Simulation summary

Compound; Space group; Functional; Result
CsFeAs; P4/nmm; r2SCAN+rVV10; cell volume (6 atoms) 203.9 Å³
SrV2O5; Pmmn; hybrid DFT (HSE06); "cell volume 215.8 Å³; number of formula units Z 2"
FeCo3Ge; Cmcm; DFT (r2SCAN); "cell volume 229.0 Å³; number of formula units Z 4"
In2GaAsPSb; Cm; DFT-PBEsol; "cell volume 326.2 Å³; number of atoms in the cell 12"
magnesium silicide; Fm-3m; DFT-PBEsol; "cell volume 253.0 Å³; number of formula units Z 4"
Y2ZrPd3Al3; Amm2; r2SCAN+rVV10; "cell volume 341.5 Å³; number of formula units Z 2; volume per atom 18.97 Å³"
scandium tantalate; Cmc21; DFT (r2SCAN); cell volume (Z = 4) 304.8 Å³
CeZrAs2; R-3m; DFT (r2SCAN); "cell volume (hexagonal axes) 283.3 Å³; number of atoms in the cell 12"
Cd2Mg3ZnS2Se4; P1; hybrid DFT (HSE06); cell volume (12 atoms) 305.0 Å³
ordered Si0.1875Ge0.8125; P3m1; DFT-PBE; "cell volume (16 atoms) 369.4 Å³; volume per atom 23.09 Å³"
Ruddlesden-Popper Ba2PbO4; I4/mmm; vdW-DF; cell volume (14 atoms) 272.3 Å³
NaCl-type mercury sulfide; -; CHGNet 0.3.0 (machine-learned potential); "cell volume 173.9 Å³; number of atoms in the cell 8; volume per atom 21.73 Å³"
RaRhCuH6; I4/mcm; DFT (r2SCAN); "cell volume 518.4 Å³; number of formula units Z 4; volume per atom 14.40 Å³"
ScRu3Sn2; P-3m1; MACE-MPA-0 (machine-learned potential); "cell volume 198.8 Å³; number of formula units Z 2"
LaPdGeP; P4/nmm; rev-vdW-DF2; "cell volume (Z = 2) 169.8 Å³; volume per atom 21.22 Å³"
MgBeSi2P4; I-42m; r2SCAN+rVV10; cell volume (16 atoms) 295.8 Å³
GaBAs2; R3m; DFT-PBEsol; "cell volume (hexagonal axes) 217.9 Å³; number of atoms in the cell 12"
ZnCd3Ga2N2O4; P1; DFT (r2SCAN); "cell volume 165.2 Å³; number of formula units Z 1"
Sc3YB2N6; Cm; PET-OMAD-S (machine-learned potential); "cell volume 346.8 Å³; number of atoms in the cell 24"
KOs2O5F; I41md; r2SCAN+rVV10; "cell volume 526.3 Å³; number of atoms in the cell 36"
TiPtAg; I4mm; OFR2; "cell volume 95.25 Å³; number of formula units Z 2; volume per atom 15.87 Å³"
SrMg(TeO3)2; P21/c; DFT (r2SCAN); "cell volume 592.4 Å³; number of atoms in the cell 40; volume per atom 14.81 Å³"
Rb2CdNp3O12; C2/c; DFT (r2SCAN); "cell volume (72 atoms) 1333 Å³; volume per atom 18.51 Å³"
Ga4As3N; P-43m; RPBE; "cell volume (Z = 1) 166.8 Å³; volume per atom 20.85 Å³"